GaMnFe<sub>2</sub> (P4/mmm) / r2SCAN meta-GGA / 400–700 nm absorption cross section per volume of a sphere in water in the small-particle limit: 17 μm²/μm³ / 700–1350 nm absorption cross section per volume of a sphere in water in the small-particle limit: 3.8 μm²/μm³